First-principles data

beta-copper(I) gallium oxide | r2SCAN meta-GGA | unit cell volume (16 atoms): 190.6 Å³
scheelite-type BiLiF4 | r2SCAN+rVV10 | unit cell volume (24 atoms): 307.0 Å³
trigonal Ti3NiZnMgO9 (space group P3, no. 143) | r2SCAN+U | unit-cell volume (30 atoms): 307.2 Å³ | volume per atom: 10.24 Å³
hexagonal niobium disilicide | rVV10 | unit cell volume: 134.5 Å³ | number of atoms in the cell: 9 | volume per atom: 14.95 Å³
RuNi3Al4 (space group P4/mmm) | HSE06 hybrid DFT | unit-cell volume (Z = 1): 96.91 Å³ | volume per atom: 12.11 Å³
rhombohedral boron monoselenide (BSe) (space group R-3m, no. 166) | vdW-DF-cx | unit cell volume (hexagonal axes): 193.3 Å³ | number of formula units Z: 6 | volume per atom: 16.11 Å³
trigonal Ga2CuTlBr8 (space group P-3, no. 147) | r2SCAN+rVV10 | unit-cell volume (Z = 1): 343.8 Å³ | volume per atom: 28.65 Å³
tetragonal K2ClBr (space group P4/mmm, no. 123) | r2SCAN meta-GGA | unit-cell volume: 134.8 Å³ | number of atoms in the cell: 4
rhombohedral Pt4Zr3 (space group R-3, no. 148) | r2SCAN meta-GGA | volume of the unit cell (hexagonal axes, 42 atoms): 763.6 Å³
CAsO3 (space group R-3m) | DFT-LDA | cell volume V (hexagonal axes): 321.6 Å³ | number of formula units Z: 6
trigonal Hg8SSe7 (space group P3m1, no. 156) | r2SCAN meta-GGA | conventional cell volume: 466.2 Å³ | number of atoms in the cell: 16 | volume per atom: 29.13 Å³
CsCl-type thallium monoiodide (space group Pm-3m, no. 221) | r2SCAN+D4 | conventional cell volume (2 atoms): 76.52 Å³
rhombohedral CaNa2GeCl6 (space group R3, no. 146) | PET-OMAD-S (machine-learned potential) | conventional cell volume (hexagonal axes): 761.2 Å³ | number of formula units Z: 3
orthorhombic Np2MgCaO8 (space group Cmmm, no. 65) | r2SCAN meta-GGA | unit-cell volume: 322.1 Å³ | number of atoms in the cell: 24 | volume per atom: 13.42 Å³
3R-tungsten(IV) selenide (space group R3m, no. 160) | rev-vdW-DF2 | volume of the conventional unit cell (hexagonal axes): 185.8 Å³ | number of formula units Z: 3
Ta3Mo4Re2Fe (space group P4/mmm) | r2SCAN meta-GGA | cell volume V (10 atoms): 157.4 Å³
tetragonal Sn3Pt12Fe (space group P4/mmm, no. 123) | r2SCAN meta-GGA | cell volume V: 254.4 Å³ | number of atoms in the cell: 16
tetragonal ScEuLaO4 (space group I4mm, no. 107) | r2SCAN meta-GGA | unit cell volume (Z = 2): 202.7 Å³ | volume per atom: 14.48 Å³
cubic cobalt monoaluminide (CoAl) (space group P2_13, no. 198) | DFT (PBE) | conventional cell volume: 97.48 Å³ | number of atoms in the cell: 8
orthorhombic MnMg9O10 (space group Cmmm, no. 65) | r2SCAN meta-GGA | unit cell volume: 379.6 Å³ | number of atoms in the cell: 40
fluorite-type gold dialuminide | WC | volume of the conventional unit cell (Z = 4): 221.0 Å³
rhombohedral VMgBr6 (space group R-3, no. 148) | r2SCAN meta-GGA | cell volume V (hexagonal axes, Z = 3): 633.7 Å³
trigonal VLiTe2 (space group P-3m1, no. 164) | SevenNet-l3i5 (machine-learned potential) | unit cell volume (Z = 4): 376.7 Å³ | volume per atom: 23.54 Å³
cubic Al4Sb3P (space group P-43m, no. 215) | DFT (PBEsol) | unit cell volume (8 atoms): 213.5 Å³
cubic GaZrCu2 (space group Fm-3m, no. 225) | DFT (PBE) | volume of the unit cell: 242.7 Å³ | number of atoms in the cell: 16 | volume per atom: 15.17 Å³
tetragonal CuPtW (space group I4mm, no. 107) | DFT (PBEsol) | conventional cell volume (Z = 2): 83.58 Å³ | volume per atom: 13.93 Å³
rhombohedral Ga4B3N7 (space group R3m, no. 160) | PBE0 | unit cell volume (hexagonal axes): 376.4 Å³ | number of formula units Z: 3
orthorhombic GaBa2Ge (space group Amm2, no. 38) | r2SCAN meta-GGA | volume of the conventional unit cell (8 atoms): 274.5 Å³ | volume per atom: 34.31 Å³
orthorhombic VNb2TaO8 (space group C222, no. 21) | DFT (PBE) | unit cell volume: 311.8 Å³ | number of atoms in the cell: 24
rhombohedral CuPt3CaSr (space group R3m, no. 160) | vdW-DF3-opt2 | volume of the conventional unit cell (hexagonal axes, Z = 3): 335.0 Å³
CsCl (space group Pm-3m) | MS2 | cell volume (Z = 1): 70.82 Å³
tetragonal Ag5ZrHf4 (space group P4/mmm, no. 123) | r2SCAN+SOC | unit cell volume (10 atoms): 192.9 Å³